Formula & Space group & Case & Functional & Result \\
\hline
BaCrN$_{3}$ & P2$_{1}$/m & (10-1) surface, terminated by N over Ba & r2SCAN & surface energy 0.59 J/m² \\
T-yttrium orthotantalate & I4$_{1}$/a & H$_{\mathrm{i}}$ & HSE06 & transition level above valence band (+1/-1) 4.12 eV; transition level below conduction band (+1/-1) 1.93 eV \\